DFT results

According to SevenNet-l3i5 (machine-learned potential), tetragonal Ba4 Ge4 Mg1 Zn3 (I-42m) has a Voigt–Reuss–Hill shear modulus of 14.25 GPa, a VRH-averaged elastic modulus E of 36.17 GPa, an ω_max(Γ) of the simulation cell of 199.4 cm^-1, a formation energy referenced to the P4/nmm phases of BaMgGe and BaZnGe of 7.840 meV/atom, a Voigt-Reuss-Hill Poisson ratio ν_VRH of 0.269 and a polycrystalline longitudinal sound velocity of 2.944 km/s. At the SevenNet-0 (machine-learned potential) level, orthorhombic Ga2 Sc1 Y1 (Amm2) shows a Voigt–Reuss–Hill shear modulus of 15.84 GPa, a VRH-averaged elastic modulus E of 44.02 GPa, a Voigt-Reuss-Hill Poisson ratio ν_VRH of 0.390, a polycrystalline longitudinal sound velocity of 4.144 km/s, an isotropic aggregate V_S of 1.760 km/s and an elastic-constant Debye temperature T_D of 210.8 K. At the MACE-MPA-0 (machine-learned potential) level, tetragonal Al5 Co2 Rh1 Ru2 (P4/mmm) shows a Voigt–Reuss–Hill shear modulus of 113.9 GPa, a VRH-averaged elastic modulus E of 285.0 GPa, an elastic modulus C11 of 323.7 GPa, an elastic modulus C12 of 123.0 GPa, an elastic modulus C13 of 119.9 GPa and an elastic modulus C33 of 342.8 GPa. At the EAM (force field) level, trigonal Al4 Cu1 Ti1 (P3m1) shows a Voigt–Reuss–Hill shear modulus of 29.01 GPa, a VRH-averaged elastic modulus E of 77.40 GPa, an elastic modulus C11 of 129.8 GPa, an elastic modulus C12 of 65.55 GPa, an elastic modulus C13 of 51.03 GPa and an elastic modulus C33 of 110.5 GPa. At the PET-OMAD-S (machine-learned potential) level, tetragonal Mg1 Rh1 Zn1 (I4mm) shows a Voigt–Reuss–Hill shear modulus of 49.80 GPa, a VRH-averaged elastic modulus E of 127.7 GPa, an elastic modulus C11 of 152.1 GPa, an elastic modulus C12 of 92.96 GPa, an elastic modulus C13 of 78.42 GPa and an elastic modulus C33 of 104.2 GPa. According to PET-MAD-S 1.6 (machine-learned potential), tetragonal Al2 Sn1 Te1 (I-42d) has a Voigt–Reuss–Hill shear modulus of 26.16 GPa, a VRH-averaged elastic modulus E of 64.63 GPa, an elastic modulus C11 of 61.13 GPa, an elastic modulus C12 of 29.80 GPa, an elastic modulus C13 of 28.90 GPa and an elastic modulus C33 of 69.13 GPa. At the DFT (PBEsol) level, trigonal Be1 H1 Mg1 P1 (P3m1) shows a Voigt–Reuss–Hill shear modulus of 47.23 GPa, a VRH-averaged elastic modulus E of 116.5 GPa, an elastic modulus C11 of 178.4 GPa, an elastic modulus C12 of 70.51 GPa, an elastic modulus C13 of 28.45 GPa and an elastic modulus C33 of 94.52 GPa. At the hybrid DFT (HSE06) level, cubic ordered Hf0.5Zr0.5Mn2 (F-43m) (remark: doubtful) shows a Voigt–Reuss–Hill shear modulus of 75.90 GPa, a VRH-averaged elastic modulus E of 167.2 GPa, an elastic modulus C11 of 157.0 GPa, an elastic modulus C12 of 26.31 GPa, an elastic modulus C44 of 83.88 GPa and a Voigt-Reuss-Hill Poisson ratio ν_VRH of 0.101. At the PET-OMat-S (machine-learned potential) level, monoclinic Ag2 Cd1 Ge1 S1 Te3 (Cm) (ordering with Cm symmetry, 50% of pairs unlike) shows a Voigt–Reuss–Hill shear modulus of 13.11 GPa, a VRH-averaged elastic modulus E of 35.39 GPa, an ω_max(Γ) of the simulation cell of 332.8 cm^-1, an energy relative to the P1 ordering with 67% unlike pairs of 3.318 meV/atom, a Voigt-Reuss-Hill Poisson ratio ν_VRH of 0.350 and a polycrystalline longitudinal sound velocity of 3.203 km/s. At the DFT (r2SCAN) level, BaCaPCl (R3m) shows a Voigt–Reuss–Hill shear modulus of 16.18 GPa, a VRH-averaged elastic modulus E of 41.74 GPa, an elastic modulus C11 of 60.21 GPa, an elastic modulus C12 of 24.36 GPa and an elastic modulus C13 of 20.77 GPa. According to MACE-MPA-0 (machine-learned potential), monoclinic Bi1 O4 Y1 (P2/c) has a Voigt–Reuss–Hill shear modulus of 49.94 GPa, a VRH-averaged elastic modulus E of 131.2 GPa, a Voigt-Reuss-Hill Poisson ratio ν_VRH of 0.314, a polycrystalline longitudinal sound velocity of 5.049 km/s, an isotropic aggregate V_S of 2.629 km/s and an elastic-constant Debye temperature T_D of 364.6 K. At the PET-MAD-S 1.6 (machine-learned potential) level, trigonal Al2 Ba1 Hg2 Mg1 (P-3m1) shows a Voigt–Reuss–Hill shear modulus of 15.96 GPa, a VRH-averaged elastic modulus E of 43.48 GPa, an elastic modulus C11 of 95.97 GPa, an elastic modulus C12 of 47.54 GPa, an elastic modulus C13 of 28.15 GPa and an elastic modulus C33 of 80.88 GPa. At the MACE-MPA-0 (machine-learned potential) level, tetragonal Au3 Mg2 Ti1 (P4/mmm) shows a Voigt–Reuss–Hill shear modulus of 32.54 GPa, a VRH-averaged elastic modulus E of 86.81 GPa, an elastic modulus C11 of 105.2 GPa, an elastic modulus C12 of 70.81 GPa, an elastic modulus C13 of 80.92 GPa and an elastic modulus C33 of 112.0 GPa. According to PET-MAD-S 1.6 (machine-learned potential), cubic Ag1 Bi1 Li1 Na1 (F-43m) has a Voigt–Reuss–Hill shear modulus of 18.13 GPa, a VRH-averaged elastic modulus E of 46.84 GPa, an elastic modulus C11 of 48.09 GPa, an elastic modulus C12 of 32.23 GPa, an elastic modulus C44 of 31.22 GPa and a Voigt-Reuss-Hill Poisson ratio ν_VRH of 0.292. At the SevenNet-0 (machine-learned potential) level, orthorhombic B4 Ca2 Cu2 Rh3 (Fmmm) shows a Voigt–Reuss–Hill shear modulus of 39.82 GPa, a VRH-averaged elastic modulus E of 109.3 GPa, a Voigt-Reuss-Hill Poisson ratio ν_VRH of 0.372, a polycrystalline longitudinal sound velocity of 5.672 km/s, an isotropic aggregate V_S of 2.559 km/s and an elastic-constant Debye temperature T_D of 357.5 K. At the MACE-MPA-0 (machine-learned potential) level, TaRuCoPt (Pmmm) shows a Voigt–Reuss–Hill shear modulus of 141.1 GPa, a VRH-averaged elastic modulus E of 362.4 GPa, an ω_max(Γ) of the simulation cell of 197.3 cm^-1, a Voigt-Reuss-Hill Poisson ratio ν_VRH of 0.285, a polycrystalline longitudinal sound velocity of 5.496 km/s and an isotropic aggregate V_S of 3.016 km/s. According to MACE-MPA-0 (machine-learned potential), TaNbC2 (P4/nmm) has a Voigt–Reuss–Hill shear modulus of 197.0 GPa, a VRH-averaged elastic modulus E of 498.7 GPa, an elastic modulus C11 of 606.6 GPa, an elastic modulus C12 of 277.6 GPa, an elastic modulus C13 of 181.1 GPa and an elastic modulus C33 of 702.3 GPa. According to PET-OMat-S (machine-learned potential), LaGaSe2 (Pmn21) has a Voigt–Reuss–Hill shear modulus of 31.22 GPa, a VRH-averaged elastic modulus E of 78.49 GPa, a Voigt-Reuss-Hill Poisson ratio ν_VRH of 0.257, a polycrystalline longitudinal sound velocity of 3.983 km/s, an isotropic aggregate V_S of 2.277 km/s and an elastic-constant Debye temperature T_D of 256.7 K. According to DFT (r2SCAN), hexagonal Ga2 Mg6 Ni1 (P-62m) has a Voigt–Reuss–Hill shear modulus of 30.54 GPa, a VRH-averaged elastic modulus E of 77.21 GPa, an elastic modulus C11 of 106.0 GPa, an elastic modulus C12 of 37.28 GPa, an elastic modulus C13 of 37.38 GPa and an elastic modulus C33 of 66.91 GPa. According to PET-OMat-S (machine-learned potential), La3Zn2Al (P4/mmm) has a Voigt–Reuss–Hill shear modulus of 23.18 GPa, a VRH-averaged elastic modulus E of 59.45 GPa, an elastic modulus C11 of 62.00 GPa, an elastic modulus C12 of 37.31 GPa, an elastic modulus C13 of 37.31 GPa and an elastic modulus C33 of 61.80 GPa. According to DFT (PBEsol), YScAu2Ge2 (P3m1) has a Voigt–Reuss–Hill shear modulus of 53.08 GPa, a VRH-averaged elastic modulus E of 137.1 GPa, an elastic modulus C11 of 199.7 GPa, an elastic modulus C12 of 109.0 GPa, an elastic modulus C13 of 62.55 GPa and an elastic modulus C33 of 145.8 GPa. According to PET-MAD-S 1.6 (machine-learned potential), tetragonal Pt1 Rh1 Sc1 Sn1 (I-4m2) has a Voigt–Reuss–Hill shear modulus of 45.54 GPa, a VRH-averaged elastic modulus E of 123.6 GPa, an elastic modulus C11 of 194.7 GPa, an elastic modulus C12 of 95.85 GPa, an elastic modulus C13 of 136.9 GPa and an elastic modulus C33 of 179.9 GPa. According to hybrid DFT (HSE06), tetragonal Al2 Ba2 In1 S8 V1 (P-42m) has a Voigt–Reuss–Hill shear modulus of 16.36 GPa, a VRH-averaged elastic modulus E of 41.86 GPa, an elastic modulus C11 of 51.72 GPa, an elastic modulus C12 of 16.31 GPa, an elastic modulus C13 of 15.63 GPa and an elastic modulus C33 of 94.88 GPa. At the PET-OMAD-S (machine-learned potential) level, tetragonal Ag1 Ga1 Pd1 Pt1 (P4mm) shows a Voigt–Reuss–Hill shear modulus of 54.85 GPa, a VRH-averaged elastic modulus E of 147.8 GPa, an elastic modulus C11 of 242.4 GPa, an elastic modulus C12 of 108.4 GPa, an elastic modulus C13 of 136.3 GPa and an elastic modulus C33 of 204.2 GPa. At the PET-OMat-S (machine-learned potential) level, rhombohedral Al4 Ga3 In1 Sb8 (R3m) shows a Voigt–Reuss–Hill shear modulus of 26.35 GPa, a VRH-averaged elastic modulus E of 66.13 GPa, an elastic modulus C11 of 83.73 GPa, an elastic modulus C12 of 27.30 GPa, an elastic modulus C13 of 22.58 GPa and an elastic modulus C33 of 92.06 GPa. According to SevenNet-0 (machine-learned potential), rhombohedral N8 Sc7 Y1 (R-3m) has a Voigt–Reuss–Hill shear modulus of 98.82 GPa, a VRH-averaged elastic modulus E of 251.5 GPa, an elastic modulus C11 of 318.4 GPa, an elastic modulus C12 of 120.4 GPa, an elastic modulus C13 of 113.2 GPa and an elastic modulus C33 of 328.7 GPa. According to PET-OMAD-S (machine-learned potential), tetragonal Au1 K1 Te2 (P4/mbm) has a Voigt–Reuss–Hill shear modulus of 9.03 GPa, a VRH-averaged elastic modulus E of 23.66 GPa, an elastic modulus C11 of 23.34 GPa, an elastic modulus C12 of 12.44 GPa, an elastic modulus C13 of 16.46 GPa and an elastic modulus C33 of 76.40 GPa. At the PET-MAD-S 1.6 (machine-learned potential) level, rhombohedral Al2 Ga1 In2 N5 (R3m) shows a Voigt–Reuss–Hill shear modulus of 83.63 GPa, a VRH-averaged elastic modulus E of 215.9 GPa, an elastic modulus C11 of 302.6 GPa, an elastic modulus C12 of 108.3 GPa, an elastic modulus C13 of 89.09 GPa and an elastic modulus C33 of 375.7 GPa. At the PET-OMat-S (machine-learned potential) level, Pt7Pd2 (P-31m) shows a Voigt–Reuss–Hill shear modulus of 40.42 GPa, a VRH-averaged elastic modulus E of 114.5 GPa, an elastic modulus C11 of 298.0 GPa, an elastic modulus C12 of 198.0 GPa, an elastic modulus C13 of 186.2 GPa and an elastic modulus C33 of 306.5 GPa. According to EAM (force field), monoclinic Al1 Cu2 Ni3 (C2/m) (remark: doubtful: the cell is unstable against strain in DFT) has a Voigt–Reuss–Hill shear modulus of 24.97 GPa, a VRH-averaged elastic modulus E of 69.23 GPa, an elastic modulus C11 of 184.5 GPa, an elastic modulus C12 of 74.38 GPa, an elastic modulus C13 of 47.51 GPa and an elastic modulus C33 of 206.6 GPa. At the PET-OMat-S (machine-learned potential) level, tetragonal Ba1 Ca2 La1 Pt1 (P4/mmm) shows a Voigt–Reuss–Hill shear modulus of 12.81 GPa, a VRH-averaged elastic modulus E of 33.38 GPa, an elastic modulus C11 of 44.95 GPa, an elastic modulus C12 of 15.19 GPa, an elastic modulus C13 of 17.30 GPa and an elastic modulus C33 of 69.81 GPa. According to SevenNet-l3i5 (machine-learned potential), Cd2PbS3 (I4/mmm) has a Voigt–Reuss–Hill shear modulus of 21.97 GPa, a VRH-averaged elastic modulus E of 59.09 GPa, an elastic modulus C11 of 95.32 GPa, an elastic modulus C12 of 50.48 GPa, an elastic modulus C13 of 39.07 GPa and an elastic modulus C33 of 124.2 GPa.